DFT results

According to r2SCAN+U, NaAg2CuCl6 (space group P1) has an energy above the hull (EAH) of 36 meV per atom and a ρ_calc of 3.71 g/cm³. According to DFT (r2SCAN), Au4BaIn2Mg (space group R-3m) has a volume-normalized absorption cross section of a small nanosphere in water (400–700 nm) of 16 μm²/μm³ and a volume-normalized absorption cross section of a small nanosphere in water (700–1350 nm) of 3.5 μm²/μm³. At the r2SCAN with HSE06 band edges level, the AuCu3/AlN (10-10) metal-semiconductor junction (remark: this method failed its lab check) shows a Schottky barrier height for electrons of 2.99 eV and a Schottky barrier height for holes of 2.62 eV. At the r2SCAN+rVV10 level, Sr2NiGe (space group R3m) shows an exfoliation energy of 44.0 meV Å⁻², an E_exfol/atom of 168 meV per atom, a work function W of the 2D sheet of 2.86 eV, a single-layer thickness (outermost atoms, center to center) of 3.82 Å and a relaxation strain of the exfoliated layer of 2.0 %. According to r2SCAN+U, Fe2LiMn2O16P4 (space group Pm) has a principal EFG component V_zz at the Li site of 0.166 ×10²¹ V/m², an asymmetry parameter of the electric field gradient at Li of 0.32, a Li quadrupolar coupling constant C_Q (absolute value) of 0.161 MHz and a Li NQR frequency ν_NQR (highest line) of 0.082 MHz. According to HSE12s, MoOs3 (space group Pmmn) has a volume per atom of 14.0 Å3/atom. At the hybrid DFT (HSE06) level, BiPd5 (space group Cmme) (uniaxial [100] strain of +1.5%) shows a near-Fermi-level density of states (DOS, window half-width ≈ 0.4 eV) of 0.407 states/eV per atom, a strain energy of 1.096 meV per atom and a uniaxial stress (tension positive) of 1.422 GPa. According to DFT (r2SCAN), Ca4Y3S8 (space group C2/m) has a nearest-neighbour bond length d(Y–S) of 2.73 Å and a nearest-neighbour bond length d(Ca–S) of 2.77 Å.